[r2SCAN+rVV10] CaC2-type BaO2: cell volume = 97.92 Å³, number of atoms in the cell = 6, volume per atom = 16.32 Å³
[r2SCAN meta-GGA] CuO in P42/mmc: cell volume (Z = 2) = 42.94 Å³
[r2SCAN meta-GGA] Ni13Pd2 in P-1: cell volume = 170.2 Å³, number of formula units Z = 1, volume per atom = 11.35 Å³
[MACE-MPA-0 (machine-learned potential)] HfTiOS in P-3m1: cell volume = 108.7 Å³, number of atoms in the cell = 8, volume per atom = 13.58 Å³
[OFR2] TiRhCu2 in I4/mmm: cell volume = 102.6 Å³, number of formula units Z = 2
[r2SCAN meta-GGA] Heusler ScNi2Sn: cell volume = 239.5 Å³, number of formula units Z = 4
[DFT (PBE)] Rb2NaGdF6 in Fm-3m: cell volume = 750.0 Å³, number of atoms in the cell = 40, volume per atom = 18.75 Å³
[rVV10] V2AlC in R3m: cell volume (hexagonal axes) = 145.5 Å³, number of formula units Z = 3
[vdW-DF3-opt1] AlCdInO4 in R3m: cell volume (hexagonal axes) = 257.7 Å³, number of atoms in the cell = 21, volume per atom = 12.27 Å³
[DFT (PBEsol)] CaB6 in Pm-3m: cell volume (Z = 1) = 70.43 Å³, volume per atom = 10.06 Å³
[r2SCAN meta-GGA] TiV3B8 in P6/mmm: cell volume (12 atoms) = 95.16 Å³
[DFT (PBEsol)] beta-SrCN2 in R-3m: cell volume (hexagonal axes, 12 atoms) = 203.2 Å³, volume per atom = 16.93 Å³
[DFT-LDA] B11 TiAu: cell volume (4 atoms) = 64.30 Å³
[MACE-MPA-0 (machine-learned potential)] SnGeSi6 in R3m: cell volume (hexagonal axes) = 538.4 Å³, number of formula units Z = 3
[r2SCAN meta-GGA] InSn2Sb in R3m: cell volume (hexagonal axes, Z = 3) = 348.0 Å³, volume per atom = 29.00 Å³
[r2SCAN+SOC] ScHf2Pt3 in P4/mmm: cell volume = 109.2 Å³, number of atoms in the cell = 6
[r2SCAN meta-GGA] Ta4ZnGe in P4/mcc: cell volume = 199.1 Å³, number of atoms in the cell = 12
[r2SCAN meta-GGA] NpCl4 in I41/amd: cell volume = 533.3 Å³, number of formula units Z = 4
[DFT (PBEsol)] Ta6VCrMn8 in I4/mmm: cell volume (Z = 2) = 422.6 Å³, volume per atom = 13.21 Å³
[r2SCAN meta-GGA] Ca2C3 in I-43d: cell volume (Z = 8) = 604.8 Å³
[WC] Cs2CaI3Cl in Immm: cell volume (Z = 2) = 620.2 Å³
[r2SCAN+U] NiAu2O4 in I4/mmm: cell volume = 406.3 Å³, number of formula units Z = 4
[DFT (PBE)] ScAsTe in P4/nmm: cell volume = 134.5 Å³, number of formula units Z = 2, volume per atom = 22.41 Å³
[DFT (PBEsol)] Li2MnSnS4 in I-42m: cell volume (Z = 2) = 342.0 Å³